First-principles data

formula & symmetry & theory & energy above the ground-state hull [meV atom⁻¹] & E$_{coh}$ [eV atom⁻¹] & Fermi-level density of states [per eV per atom] & Sommerfeld parameter γ from the bare DOS at E$_{F}$ [mJ/(mol K²)] & crystal density [g/cm³] \\
\hline
Y$_{2}$Fe$_{12}$As$_{7}$ & P$\bar{6}$ & DFT-r2SCAN & 99 & 4.32 & 0.52 & 25.8 & 7.29 \\